Simulation summary

formula & symmetry & method & result \\
\hline
CsYCuBr$_6$ & P1, #1 & r²SCAN+rVV10 & J$_s$ 0.039 T \\
TaWSe$_4$ & P-6m2, #187 & r²SCAN+rVV10 & J$_s$ 0.063 T; spin polarization P at the Fermi energy -31 % \\
K$_2$PbNi(NO$_2$)$_6$ & Fm-3, #202 & r²SCAN+U & J$_s$ 0.079 T \\
Sc$_2$Fe$_5$GeB$_2$ & P4/mbm, #127 & r2SCAN & J$_s$ 0.73 T; spin polarization P at the Fermi energy -41 % \\
CaCu$_3$Fe$_2$Sb$_2$O$_{12}$ & Pn-3, #201 & r²SCAN+U & J$_s$ 0.39 T \\
Ti$_2$Te$_2$S & P2$_1$/m, #11 & r2SCAN & J$_s$ 0.023 T; spin polarization P at the Fermi energy -21 % \\
Ni$_2$RhCu$_3$ & P2$_1$/m, #11 & r2SCAN & J$_s$ 0.30 T; spin polarization P at the Fermi energy -56 % \\
Mn2NiSi & F-43m & r2SCAN & J$_s$ 0.18 T; spin polarization P at the Fermi energy -14 % \\
CdV$_2$(P$_2$O$_7$)$_2$ & P-1, #2 & r²SCAN+U & J$_s$ 0.19 T \\
KCrSn2Cl8 & P-1 & r²SCAN+U+rVV10 & J$_s$ 0.11 T \\
YMnCo$_4$ & F-43m, #216 & r2SCAN & J$_s$ 1.40 T; spin polarization P at the Fermi energy -77 % \\
ZrMo2Fe9 & R-3m & r2SCAN & J$_s$ 1.52 T; spin polarization P at the Fermi energy 21 % \\
GdB3O6 & C2/c & r2SCAN & J$_s$ 0.83 T \\
Sc$_2$Co$_3$Pt & P6$_3$/mmc, #194 & r2SCAN & J$_s$ 0.46 T; spin polarization P at the Fermi energy -29 % \\
W$_6$MoCr & Cmmm, #65 & r2SCAN & J$_s$ 0.024 T; spin polarization P at the Fermi energy -2 % \\
WCrPt$_6$ & P4/mmm, #123 & r2SCAN & J$_s$ 0.42 T; spin polarization P at the Fermi energy 54 % \\